DFT results

BaTi4(PO4)6 (R-3) by r²SCAN -> electron mass (in the ab plane) 26 m_e, electron mass (along c) 13 m_e
CaIn2Sn6 (#12) by r²SCAN -> states at the Fermi level 0.44 per eV per atom
Cs3AuCl2 (#71) by r2SCAN+rVV10 -> elastic constant (C44) 2.4 GPa, elastic constant (C55) 16.7 GPa, elastic constant (C66) 2.3 GPa
Y2Pt2Sn (#15) by r²SCAN -> states at Fermi level with spin-orbit coupling 0.54 per eV per atom